DFT results

Within the study of adsorption in BEEF-vdW (on RPBE's structures), the (210) surface of HfMoGe in Pnma is found to have a standard deviation σ_BEEF of the binding energy of adsorbed CO of 0.14 eV.